DFT results

The (0001) facet of kagome Sn2Fe3 [R-3m] (Sn termination above Sn and, on the other side, Sn termination above 3 Fe) was studied in DFT-r2SCAN, where its averaged surface energy E_surf equals 0.94 J/m2 and its mean tensile surface stress τ (in-plane average) equals 2.2 N/m.